Calculated properties

| crystal | symmetry | case | functional | lattice thermal conductivity [W/(m K)] | isotopically pure lattice thermal conductivity [W/(m K)] | lattice thermal conductivity in 100 nm grains [W/(m K)] | lattice thermal diffusivity [mm²/s] | isochoric heat capacity [MJ/(m³ K)] | heat capacity weighted anharmonic linewidth percent of frequency |
|---|---|---|---|---|---|---|---|---|---|
| Y4N2S3 | No. 12 | at 300 K | DFT-r2SCAN | 9.3 | 9.3 | 5.6 | 5.5 | 1.68 | 1.0 |
| CrRhBr6 | No. 5 | at 600 K | r²SCAN+U+rVV10 | 2.0 | 2.0 | 1.6 | 1.3 | 1.56 | 2.3 |